Calculated properties

- MoWSi4 (P4/nmm): PBEsol+DMFT largest local d moment surviving at long times in the paramagnet 0.000 Bohr magnetons, largest instantaneous d-shell moment m_inst 1.663 Bohr magnetons, quasiparticle mass enhancement 1.029
- Ta3NbP8 (P1): PBEsol+DMFT largest local d moment surviving at long times in the paramagnet 0.000 Bohr magnetons, largest instantaneous d-shell moment m_inst 1.694 Bohr magnetons, quasiparticle mass enhancement 1.012
- PdAg (Fddd): PBEsol+DMFT largest local d moment surviving at long times in the paramagnet 0.014 Bohr magnetons, largest instantaneous d-shell moment m_inst 0.576 Bohr magnetons, quasiparticle mass enhancement 1.030
- Ag2NiPbO4 (P2/m), on the lattice of Na2NiPbO4: PBEsol+DMFT largest local d moment surviving at long times in the paramagnet 1.856 Bohr magnetons, largest instantaneous d-shell moment m_inst 1.899 Bohr magnetons
- Ni2Al3 (I4/mmm), -1.2% uniaxial strain along [100]: PBEsol+DMFT largest local d moment surviving at long times in the paramagnet 0.022 Bohr magnetons, largest instantaneous d-shell moment m_inst 0.927 Bohr magnetons, quasiparticle mass enhancement 1.103
- HfMoO4 (I41/amd), neutral Mo-on-Hf antisite, 24-atom cell: PBEsol+DMFT largest local d moment surviving at long times in the paramagnet 1.892 Bohr magnetons, largest instantaneous d-shell moment m_inst 2.212 Bohr magnetons
- Ti4VC2N3 (R3m): PBEsol+DMFT largest local d moment surviving at long times in the paramagnet 0.324 Bohr magnetons, largest instantaneous d-shell moment m_inst 1.835 Bohr magnetons
- Ti3Rh(0 0 1) surface (Cmcm), 13.1 Å film: PBEsol+DMFT largest local d moment surviving at long times in the paramagnet 0.336 Bohr magnetons, largest instantaneous d-shell moment m_inst 1.729 Bohr magnetons, quasiparticle mass enhancement 1.233